Computed values

At the DFT-r2SCAN level, the zirconium titanium silicide Zr₂TiSi (P4₂/n) shows a conventional cell volume of 624.6 Å³, a number of formula units Z of 8 and a volume per atom of 19.52 Å³.